MgSb2O6 (P42/mnm); r2SCAN with independent particles and HSE06's gap, at 589 nm; refractive-index anisotropy Δn at 589 nm (when below the direct energy gap) 0.080; sub-direct-gap refractive index n(589 nm) 1.92